{"compound": "HgGeF6", "space_group": "P-1, triclinic", "method": "DFT-r2SCAN", "cell volume V [Å³]": 193.3, "number of atoms in the cell": 16}
{"compound": "AlP2N3", "space_group": "Fmm2, orthorhombic", "method": "r2SCAN+rVV10", "cell volume V (24 atoms) [Å³]": 261.2}
{"compound": "CoV2Se4", "space_group": "C2/m, monoclinic", "method": "DFT-PBEsol", "cell volume V (14 atoms) [Å³]": 224.5}
{"compound": "Rb2BaGeTe4", "space_group": "P2_13, cubic", "method": "r2SCAN+rVV10", "cell volume V [Å³]": 1289, "number of formula units Z": 4}